First-principles data

1. ReO3-type WO3: PET-MAD-S 1.6 (machine-learned potential) volume of the conventional unit cell 54.67 Å³, number of atoms in the cell 4
2. Bi8CrSb3S16Br4 (C2/m): r²SCAN+rVV10 unit cell volume (64 atoms) 1545 Å³
3. Sc3GeN2 (P63/mmc): revTPSS unit cell volume (Z = 2) 167.2 Å³
4. PdAuIn2 (P-3m1, no. 164): DFT (r2SCAN) unit cell volume (Z = 1) 85.00 Å³
5. La2ScTe (R-3m, no. 166): DFT (PBEsol) unit cell volume (hexagonal axes) 387.7 Å³, number of atoms in the cell 12
6. CoNi (Fd-3m): DFT (PBEsol) conventional cell volume 331.2 Å³, number of formula units Z 16, volume per atom 10.35 Å³
7. Ba2MgAl7 (P-4m2, no. 115): DFT (LDA) unit cell volume 230.7 Å³, number of formula units Z 1
8. La2IrPd (Amm2): HISS cell volume (8 atoms) 197.8 Å³
9. CaSc2Te4 (P2/m): r²SCAN+rVV10 unit cell volume 218.0 Å³, number of formula units Z 1, volume per atom 31.15 Å³
10. BaPb2MgO (P4/mmm, no. 123): DFT (LDA) volume of the conventional unit cell 127.8 Å³, number of formula units Z 1, volume per atom 25.56 Å³
11. Zr6CuTe2 (P-62m, no. 189): DFT (r2SCAN) volume of the conventional unit cell 193.7 Å³, number of atoms in the cell 9
12. TlAlPAs (Pmm2, no. 25): DFT (PBEsol) conventional cell volume (Z = 2) 199.0 Å³, volume per atom 24.87 Å³
13. MgSiAs2 (C222, no. 21): DFT (r2SCAN) volume of the conventional unit cell 1306 Å³, number of atoms in the cell 56
14. LaNi2Cu10 (Fmmm, no. 69): DFT (r2SCAN) unit cell volume (Z = 4) 681.7 Å³, volume per atom 13.11 Å³
15. MnNi2Li (Fm-3m, no. 225): MS-B86bl unit cell volume 182.4 Å³, number of atoms in the cell 16, volume per atom 11.40 Å³
16. Ti5Zn4Ga (P4/mmm, no. 123): PET-OMat-S (machine-learned potential) conventional cell volume 155.9 Å³, number of atoms in the cell 10
17. MgCd3Te2SSe (Pm, no. 6): MS1 unit cell volume 244.1 Å³, number of formula units Z 1
18. GaAl2PN2 (P3m1, no. 156): PET-OMAD-S (machine-learned potential) cell volume V 81.59 Å³, number of atoms in the cell 6, volume per atom 13.60 Å³
19. Cd4MnSe4Te (I-4, no. 82): DFT (PBEsol) unit-cell volume 565.1 Å³, number of formula units Z 2
20. AuGaTe2 (I-42d, no. 122): r²SCAN+D3(BJ) conventional cell volume (16 atoms) 471.6 Å³
21. Nb5B2P (I4/mcm, no. 140): DFT (r2SCAN) unit cell volume 443.8 Å³, number of atoms in the cell 32
22. Au7Ag2 (P-31m, no. 162): BEEF-vdW volume of the unit cell 167.0 Å³, number of formula units Z 1
23. CsAgICl (Cmc21): DFT (r2SCAN) cell volume V (16 atoms) 577.4 Å³, volume per atom 36.09 Å³
24. SrPbRu2O6 (Imm2, no. 44): DFT (PBE) conventional cell volume (20 atoms) 250.7 Å³
25. NbCoNO (P4/nmm, no. 129): BEEF-vdW unit cell volume (Z = 2) 76.83 Å³
26. CsAuTe (I4/mmm): HSEsol unit cell volume (Z = 8) 1192 Å³
27. RbNbF6 (P42/mmc, no. 131): DFT (PBE) conventional cell volume 617.0 Å³, number of formula units Z 2, volume per atom 38.56 Å³
28. BaAg23CdNi7F48 (P-1, no. 2): r²SCAN+U volume of the conventional unit cell 1102 Å³, number of atoms in the cell 80, volume per atom 13.78 Å³
29. Co2Zn2SnGe (Amm2, no. 38): MACE-MPA-0 (machine-learned potential) unit cell volume 191.7 Å³, number of formula units Z 2
30. GeSn3O8 (P2/m): PET-OMat-S (machine-learned potential) unit cell volume (12 atoms) 142.8 Å³
31. BaSrCa2S8 (P422, no. 89): SevenNet-l3i5 (machine-learned potential) cell volume V 283.5 Å³, number of formula units Z 1
32. TiSiO4 (P63mc): MACE-MPA-0+D3(BJ) (machine-learned potential) unit cell volume 248.3 Å³, number of atoms in the cell 12